First-principles data

intermetallic Ir2TaGa [I4/mmm] | DFT (PBEsol) | unit cell volume 118.5 Å³ | number of formula units Z 2
BaK2SnS2Se2 [C2] | DFT (PBEsol) | unit cell volume 529.9 Å³ | number of atoms in the cell 16
Zr4IrRh3As4 (zirconium iridium rhodium arsenide) [P-43m] | r2SCAN meta-GGA | conventional cell volume 225.6 Å³ | number of formula units Z 1
bismuth diselenide (BiSe2) [R-3m] | rVV10 | conventional cell volume (hexagonal axes) 517.0 Å³ | number of atoms in the cell 18